DFT results

Sc-Li-Al-Sn compound ScLiAlSn (Pmmm, No. 47) by DFT (r2SCAN) => ρ 4.305 g cm⁻³, mean nearest-neighbour distance 2.994 angstrom, unit-cell parameter a 4.226 angstrom, b-axis lattice constant 4.242 angstrom, length of lattice vector c 4.252 angstrom, average distance from the Li site to its 12 nearest neighbors 2.998 angstrom